According to r²SCAN+rVV10, Sn2MnSe3S3 (Cm) has an average volume per atom of 23.3 Å³ per atom.
At the WC level, Pb2SnS2Te (P-3m1) (+2.4% uniaxial strain along [0001], other dimensions held) shows an energy relative to the unstrained structure of 3.509 meV per atom and a uniaxial tensile stress (negative in compression) of 1.768 GPa.
At the HSE06 + spin-orbit coupling level, the junction between Al₀.₈₇₅Ga₀.₁₂₅As₀.₅₆₂₅P₀.₄₃₇₅ and germanium on GaAs(110) shows a band offset VBM(Al₀.₈₇₅Ga₀.₁₂₅As₀.₅₆₂₅P₀.₄₃₇₅) − VBM(Ge) of -1.317 eV, a calculated bandgap of Al₀.₈₇₅Ga₀.₁₂₅As₀.₅₆₂₅P₀.₄₃₇₅ of 1.983 eV and a calculated bandgap of Ge of 0.711 eV.
According to r2SCAN, the (110) facet of LaTaN₂O (Pmc2₁) (9.9 Å film) has a specific surface energy of 1.81 J/m2.